Calculated properties

Pd2InAl in Fm-3m was studied in PBEsol, where its unit cell volume equals 251.0 Å³ and its number of atoms in the cell equals 16. Within r²SCAN, Li2UW2O10 in P-1 is found to have a unit cell volume of 221.7 Å³ and a number of atoms in the cell of 15. CaSr2F6 in P-3m1 was studied in r2SCAN+rVV10, where its unit cell volume equals 135.5 Å³, its number of formula units Z equals 1 and its volume per atom equals 15.06 Å³. Within GFN1-xTB (tight binding), AuZr2Se4 in Fd-3m is found to have a unit cell volume of 1355 Å³ and a number of atoms in the cell of 56.